Computed values

RbNbO3 in P4mm; an independent-particle absorption spectrum (r2SCAN, shifted to HSE06's gap); theoretical blueshift of the optical absorption onset from the electronic band gap 0.88 eV; Δn at 589 nm 0.155; refractive index n (λ = 589 nm) 2.25
Mg2SnSe4 in Pnma, gap: HSE06, wavelength: 532, thickness: 500; an independent-particle absorption spectrum (r2SCAN, shifted to HSE06's gap); theoretical blueshift of the optical absorption onset from the electronic band gap 0.06 eV; refractive index n (λ = 532 nm) 2.84; Δn at 532 nm 0.220